First-principles data

With CHGNet 0.3.0 (machine-learned potential), we obtain for fcc Ir (space group Fm-3m) a conventional cell volume of 58.25 Å³ and a number of atoms in the cell of 4.